Calculated properties

[DFT-r2SCAN] HSbSrZn in P3m1: unit cell volume = 85.48 Å³, number of atoms in the cell = 4
[DFT-r2SCAN] BaP10 in Cmc21: unit-cell volume = 1011 Å³, number of atoms in the cell = 44